Calculated properties

When p-type transport in InMg2SbO6 (space group No. 146) is calculated with r2SCAN+SOC, the Seebeck coefficient (1e+18 cm⁻³ doping, 900 K) is 879 μV K⁻¹, the Seebeck coefficient (1e+19 cm⁻³ doping, 900 K) is 681 μV K⁻¹, the Seebeck coefficient (1e+20 cm⁻³ doping, 900 K) is 483 μV K⁻¹ and the Seebeck coefficient (1e+21 cm⁻³ doping, 900 K) is 284 μV K⁻¹. We ran r2SCAN+SOC on electrons in RbBrO3 (space group R3m) and found that its Seebeck coefficient (1e+18 cm⁻³ doping, 900 K) is -668 μV K⁻¹, its Seebeck coefficient (1e+19 cm⁻³ doping, 900 K) is -471 μV K⁻¹, its Seebeck coefficient (1e+20 cm⁻³ doping, 900 K) is -282 μV K⁻¹ and its Seebeck coefficient (1e+21 cm⁻³ doping, 900 K) is -135 μV K⁻¹. When p-type transport in Bi2Ca2O2Se3 (space group No. 12) is calculated with r2SCAN+SOC (remark: The undoped crystal's own electrons and holes change the coefficient by 10 μV/K or more up to 10¹⁸ per cm³ at 900 K, and the second set's often at heavier doping and lower temperature too. Those values hang on the gap, and on giving electrons and holes the same relaxation time. r2SCAN usually makes a gap too narrow. HSE06 gives these bands a gap of 0.97 eV), the Seebeck coefficient (1e+18 cm⁻³ doping, 900 K) is 365 μV K⁻¹, the Seebeck coefficient (1e+19 cm⁻³ doping, 900 K) is 379 μV K⁻¹, the Seebeck coefficient (1e+20 cm⁻³ doping, 900 K) is 209 μV K⁻¹ and the Seebeck coefficient (1e+21 cm⁻³ doping, 900 K) is 79 μV K⁻¹. When p-type transport in strontium hydride bromide (space group No. 129) is calculated with HSE06+SOC, the Seebeck coefficient (1e+18 cm⁻³ doping, 900 K) is 738 μV K⁻¹, the Seebeck coefficient (1e+19 cm⁻³ doping, 900 K) is 541 μV K⁻¹, the Seebeck coefficient (1e+20 cm⁻³ doping, 900 K) is 349 μV K⁻¹ and the Seebeck coefficient (1e+21 cm⁻³ doping, 900 K) is 189 μV K⁻¹. When electrons in BaZnCl4 (space group Pbcn) is calculated with r2SCAN+SOC, the Seebeck coefficient (1e+18 cm⁻³ doping, 900 K) is -606 μV K⁻¹, the Seebeck coefficient (1e+19 cm⁻³ doping, 900 K) is -410 μV K⁻¹, the Seebeck coefficient (1e+20 cm⁻³ doping, 900 K) is -231 μV K⁻¹ and the Seebeck coefficient (1e+21 cm⁻³ doping, 900 K) is -100 μV K⁻¹. When p-type transport in Mo3Se4S2 (space group No. 156) is calculated with HSE06+SOC, the Seebeck coefficient (1e+18 cm⁻³ doping, 900 K) is 138 μV K⁻¹, the Seebeck coefficient (1e+19 cm⁻³ doping, 900 K) is 469 μV K⁻¹, the Seebeck coefficient (1e+20 cm⁻³ doping, 900 K) is 292 μV K⁻¹ and the Seebeck coefficient (1e+21 cm⁻³ doping, 900 K) is 123 μV K⁻¹. We ran HSE06+SOC on p-type transport in ZnBaOTe (space group No. 186) and found that its Seebeck coefficient (1e+18 cm⁻³ doping, 900 K) is 580 μV K⁻¹, its Seebeck coefficient (1e+19 cm⁻³ doping, 900 K) is 382 μV K⁻¹, its Seebeck coefficient (1e+20 cm⁻³ doping, 900 K) is 193 μV K⁻¹ and its Seebeck coefficient (1e+21 cm⁻³ doping, 900 K) is 68 μV K⁻¹. We ran HSE06+SOC on conduction electrons in Pd2BiLiO4 (space group No. 129) and found that its Seebeck coefficient (1e+18 cm⁻³ doping, 900 K) is -618 μV K⁻¹, its Seebeck coefficient (1e+19 cm⁻³ doping, 900 K) is -420 μV K⁻¹, its Seebeck coefficient (1e+20 cm⁻³ doping, 900 K) is -231 μV K⁻¹ and its Seebeck coefficient (1e+21 cm⁻³ doping, 900 K) is -95 μV K⁻¹. When holes in BaSrTa2O7 (space group Immm) is calculated with HSE06+SOC, the Seebeck coefficient (1e+18 cm⁻³ doping, 900 K) is 767 μV K⁻¹, the Seebeck coefficient (1e+19 cm⁻³ doping, 900 K) is 568 μV K⁻¹, the Seebeck coefficient (1e+20 cm⁻³ doping, 900 K) is 371 μV K⁻¹ and the Seebeck coefficient (1e+21 cm⁻³ doping, 900 K) is 180 μV K⁻¹. When conduction electrons in bismuth tungsten oxide (space group No. 12) is calculated with r2SCAN+SOC, the Seebeck coefficient (1e+18 cm⁻³ doping, 900 K) is -769 μV K⁻¹, the Seebeck coefficient (1e+19 cm⁻³ doping, 900 K) is -570 μV K⁻¹, the Seebeck coefficient (1e+20 cm⁻³ doping, 900 K) is -372 μV K⁻¹ and the Seebeck coefficient (1e+21 cm⁻³ doping, 900 K) is -174 μV K⁻¹. When electrons in Ba(OCN)I (space group Pnma) is calculated with r2SCAN+SOC, the Seebeck coefficient (1e+18 cm⁻³ doping, 900 K) is -675 μV K⁻¹, the Seebeck coefficient (1e+19 cm⁻³ doping, 900 K) is -478 μV K⁻¹, the Seebeck coefficient (1e+20 cm⁻³ doping, 900 K) is -288 μV K⁻¹ and the Seebeck coefficient (1e+21 cm⁻³ doping, 900 K) is -137 μV K⁻¹. We ran r2SCAN+SOC on conduction electrons in ordered Rb1.5Na0.5BeF4 (space group No. 164) and found that its Seebeck coefficient (1e+18 cm⁻³ doping, 900 K) is -554 μV K⁻¹, its Seebeck coefficient (1e+19 cm⁻³ doping, 900 K) is -357 μV K⁻¹ and its Seebeck coefficient (1e+20 cm⁻³ doping, 900 K) is -172 μV K⁻¹.